DFT results

1. HgPbTe2 (C2/m, no. 12): PBEsol unit cell volume (24 atoms) 722.5 Å³
2. Ga2CaLi2 (I4/mmm, no. 139): PBE unit cell volume 210.3 Å³, number of formula units Z 2
3. ordered Y2Al0.5Ga0.5Si2 (C2/m, no. 12): r2SCAN unit cell volume 408.6 Å³, number of atoms in the cell 20, volume per atom 20.43 Å³
4. GaInSSe (P-6m2, no. 187): LDA unit cell volume 193.2 Å³, number of formula units Z 2
5. RuMgO4F (C2/m, no. 12): SevenNet-l3i5 (machine-learned potential) unit cell volume 463.1 Å³, number of formula units Z 4
6. KTeF5 (Pbcm, no. 57): r2SCAN+rVV10 unit cell volume (28 atoms) 460.0 Å³
7. Bi2MnLa6 (P-62m, no. 189): r2SCAN+rVV10 unit cell volume (9 atoms) 304.1 Å³, volume per atom 33.79 Å³
8. Ta2BaS6 (P-31m, no. 162): r2SCAN unit cell volume (Z = 1) 239.1 Å³
9. SbAsO3 (P2_1/c, no. 14): r2SCAN unit cell volume (20 atoms) 361.8 Å³
10. CuS2 (Pa-3): r2SCAN unit cell volume (12 atoms) 193.6 Å³, volume per atom 16.13 Å³
11. CdCu2GeSTe3 (Cm, no. 8): LDA unit cell volume 400.3 Å³, number of atoms in the cell 16, volume per atom 25.02 Å³
12. CuPt3Eu2Si4 (P-4m2, no. 115): r2SCAN unit cell volume 175.5 Å³, number of formula units Z 1
13. Au3CuLa2Sb4 (P-4m2, no. 115): r2SCAN unit cell volume (10 atoms) 246.8 Å³, volume per atom 24.68 Å³
14. SiO2 (I4_1/amd, no. 141): rigid-ion Morse (force field) (remark: doubtful: it relaxed to a cell whose proportions differ from the given one's by over 8%) unit cell volume (12 atoms) 107.6 Å³
15. Zr2CS MAX phase (P63/mmc): PBEsol unit cell volume (Z = 2) 120.2 Å³
16. cubic Laves phase Al2Y: r2SCAN unit cell volume (24 atoms) 484.8 Å³, volume per atom 20.20 Å³
17. hexagonal La2O3: PBEsol unit cell volume 79.70 Å³, number of atoms in the cell 5
18. Al12Au17 (I-43m, no. 217): PBEsol unit cell volume 958.7 Å³, number of formula units Z 2
19. BaCu2GeTe4 (Ama2): r2SCAN+rVV10 unit cell volume (Z = 4) 969.0 Å³
20. Ti4Co5Si2As2 (Cmm2): r2SCAN unit cell volume (26 atoms) 351.0 Å³
21. alpha-Ca: r2SCAN unit cell volume (4 atoms) 172.6 Å³
22. Na5ReO6 (C2/m): PBEsol unit cell volume (24 atoms) 288.2 Å³
23. SnGeSi (P3m1): PBE+D3(BJ) unit cell volume 156.1 Å³, number of formula units Z 2
24. NiTc3V4 (Im-3m, no. 229): r2SCAN unit cell volume 213.4 Å³, number of atoms in the cell 16, volume per atom 13.34 Å³
25. Sn3Co3Si (Cm, no. 8): r2SCAN unit cell volume 232.6 Å³, number of atoms in the cell 14
26. ZnAgCuSiTe4 (I-4, no. 82): r2SCAN unit cell volume 451.4 Å³, number of atoms in the cell 16, volume per atom 28.21 Å³
27. InAl2PSb2 (Imm2): PET-OMat-S (machine-learned potential) unit cell volume 343.5 Å³, number of formula units Z 2
28. Sn2GeSi (Pmm2, no. 25): PET-OMat-S (machine-learned potential) unit cell volume 115.4 Å³, number of formula units Z 1
29. MoThBa2O6 (I4/m, no. 87): r2SCAN+U unit cell volume 318.8 Å³, number of formula units Z 2
30. Cu2AgTlF8 (I422, no. 97): r2SCAN unit cell volume (Z = 2) 306.2 Å³
31. ZnIrNb (P-6m2, no. 187): GAM unit cell volume 46.48 Å³, number of formula units Z 1
32. Al3BN2As2 (P3m1, no. 156): rMS-RPBEl unit cell volume 114.4 Å³, number of formula units Z 1, volume per atom 14.30 Å³